We ran r2SCAN meta-GGA on Sn4KSe8 (R-3m) and found that its volume of the unit cell (hexagonal axes) is 1303 Å³ and its number of formula units Z is 3.
When AlSiCN (Pmc21) is calculated with r2SCAN meta-GGA, the volume of the conventional unit cell is 83.36 Å³ and the number of atoms in the cell is 8.
We ran r2SCAN meta-GGA on LiCa3OsO6 (R-3c) and found that its unit cell volume (hexagonal axes) is 796.6 Å³, its number of formula units Z is 6 and its volume per atom is 12.07 Å³.
We ran r2SCAN-L on Al6Ga2Ru (P-62m) and found that its unit cell volume (Z = 1) is 142.8 Å³ and its volume per atom is 15.87 Å³.
We ran r2SCAN meta-GGA on In3Sb (Pmm2) and found that its volume of the unit cell is 110.9 Å³ and its number of atoms in the cell is 4.
We ran r2SCAN meta-GGA on Li3SbO4 (P2/c) and found that its cell volume V (16 atoms) is 150.7 Å³.
When monoclinic wolframite-type copper(II) tungstate (P2/c) is calculated with r2SCAN+U, the unit cell volume is 130.9 Å³ and the number of atoms in the cell is 12.
We ran r2SCAN meta-GGA on AuBa2O2Br (R-3m) and found that its volume of the unit cell (hexagonal axes) is 487.9 Å³, its number of atoms in the cell is 18 and its volume per atom is 27.11 Å³.
When SnSiO4 (Cmmm) is calculated with r2SCAN meta-GGA, the unit cell volume (12 atoms) is 118.5 Å³.
We ran PET-OMat-S (machine-learned potential) on Pt4ZnNb3 (I4/mmm) and found that its unit cell volume is 259.3 Å³ and its number of formula units Z is 2.
We ran DFT (PBEsol) on TiCu4 (I4/m) and found that its volume of the conventional unit cell is 121.4 Å³ and its number of atoms in the cell is 10.
We ran HSE12 on Ta2NiS6 (P42/mnm) and found that its unit cell volume is 349.4 Å³ and its number of atoms in the cell is 18.
We ran r2SCAN meta-GGA on Rh2CrSi (I4/mmm) and found that its volume of the conventional unit cell is 104.3 Å³ and its number of atoms in the cell is 8.
When wurtzite indium(III) antimonide is calculated with PET-OMat-S+D3(BJ) (machine-learned potential), the conventional cell volume (4 atoms) is 140.5 Å³.
We ran DFT-LDA on rock-salt calcium monoselenide and found that its unit cell volume (Z = 4) is 195.4 Å³.
When Ca2TeS (R-3m) is calculated with r2SCAN+rVV10, the unit cell volume (hexagonal axes) is 325.6 Å³, the number of formula units Z is 3 and the volume per atom is 27.13 Å³.
We ran r2SCAN meta-GGA on KAsF6 (R-3) and found that its unit cell volume (hexagonal axes, Z = 3) is 331.2 Å³.
We ran optB86b-vdW on SnCa3Se4 (P4/mmm) and found that its unit-cell volume (Z = 1) is 209.4 Å³.
We ran DFT (PBEsol) on HgPd2MgLa (F222) and found that its cell volume V is 419.9 Å³ and its number of formula units Z is 4.
When barite-type barium selenate is calculated with DFT (PBE), the volume of the conventional unit cell (24 atoms) is 399.4 Å³.
We ran rev-vdW-DF2 on Al2B (P63/mmc) and found that its volume of the unit cell (6 atoms) is 93.18 Å³.
We ran PET-OMAD-S+D3(BJ) (machine-learned potential) on HfSnPt2S8 (C2/c) and found that its volume of the unit cell (Z = 4) is 939.8 Å³.
We ran HSE06 hybrid DFT on Hf4C3O (R-3m) and found that its cell volume V (hexagonal axes, Z = 3) is 297.3 Å³.
We ran r2SCAN+rVV10 on Al2MgSiN4 (Pmn21) and found that its conventional cell volume (16 atoms) is 167.0 Å³.
When CuPt5 (C2/m) is calculated with MEAM (force field), the unit cell volume is 175.5 Å³ and the number of atoms in the cell is 12.
When FeZnAs2O7 (P21/c) is calculated with r2SCAN+U, the conventional cell volume (Z = 4) is 540.8 Å³.
We ran DFT (PBEsol) on rhombohedral Sb (R-3m) and found that its unit cell volume (hexagonal axes) is 179.2 Å³ and its number of atoms in the cell is 6.
When ZrTiSr2O6 (Fm-3m) is calculated with SevenNet-l3i5 (machine-learned potential), the conventional cell volume is 538.6 Å³, the number of formula units Z is 4 and the volume per atom is 13.47 Å³.
We ran r2SCAN+rVV10 on Bi2Cd2Na4O (I4/mmm) and found that its unit-cell volume (18 atoms) is 411.1 Å³ and its volume per atom is 22.84 Å³.
When SnTaNbO6 (Cm) is calculated with DFT (PBEsol), the volume of the unit cell (Z = 2) is 259.4 Å³.
When MgP (P-6m2) is calculated with optB86b-vdW, the unit-cell volume (Z = 2) is 74.34 Å³ and the volume per atom is 18.59 Å³.
When Cd2PtPd (P4/mmm) is calculated with r2SCAN meta-GGA, the unit-cell volume is 67.80 Å³, the number of formula units Z is 1 and the volume per atom is 16.95 Å³.